r²SCAN, with independent particles predicts that La3BiTe2 (space group P-3m1) (gap: HSE06, wavelength: 248, period: 100, width: 30, height: 150) has a real part of the film's complex refractive index at 248 nm of 2.41 and a 248 nm k value of the film of 2.03.